formula; space group; case; method; result
orthorhombic Ge₂ON₂; Imm2; -; r²SCAN; "field gradient Vzz (Ge) -2.78 ×10²¹ V/m²; field gradient's asymmetry (Ge) 0.72; quadrupole coupling size (Ge) 13.2 MHz; highest NQR line (Ge) 2.10 MHz; field gradient Vzz (O) 12.0 ×10²¹ V/m²; field gradient's asymmetry (O) 0.47"
CuBSeS; Cc; Se on S's site, in the growth that favours it most; r2SCAN with HSE06 band edges; "formation energy with Fermi level at valence band top (charge 0) 0.13 eV; formation energy with Fermi level at valence band top (charge -1) 3.16 eV; formation energy with Fermi level at valence band top (charge -2) 5.59 eV"